Simulation summary

SnRh3(10-10) surface (P63/mmc, No. 194), 4.8 Å thick layer
functional: PBEsol+DMFT
largest paramagnetic-state d-shell local moment at long times: 0.208 μB
largest instantaneous d-shell magnetic moment: 1.276 μB
quasi-particle mass in units of the bare band mass: 1.281

YBS3 (P21/c, No. 14), at T = 300 K
functional: r2SCAN
frequency below which phonons contribute 50% of κL in 100 nm grains: 57 cm^-1
frequency below which phonons contribute 90% of κL in 100 nm grains: 151 cm^-1

HgCu2SiSe2Te2 (Aem2, No. 39)
functional: HSE06
calculated band gap Eg: 1.2 eV

Sn2Ti4O9 (C2, No. 5)
functional: r2SCAN
E_form: -2.7 eV per atom

V2Sr2BaO8 (R3m, No. 160)
functional: HSE06
remark: doubtful: the cell and its end members may not have kept one structure
formation energy referenced to the R-3m phases of Ba3V2O8 and Sr3V2O8: 16.13 meV atom⁻¹

InAsS (P21/m, No. 11), negative charge carriers (e⁻)
functional: HSE06+SOC
Seebeck coefficient (1e+21 cm⁻³ doping, 900 K): -112 μV/K

SnAlO3 (P-31m, No. 162)
functional: HSE06
calculated minimum direct energy gap: 3.47 eV
calculated energy gap including spin-orbit interaction: 3.47 eV
calculated Eg^dir (with SOC): 3.47 eV

C5H9NO5Rh (P-1)
functional: HSE06
calculated minimum direct energy gap: 3.94 eV
calculated energy gap including spin-orbit interaction: 3.88 eV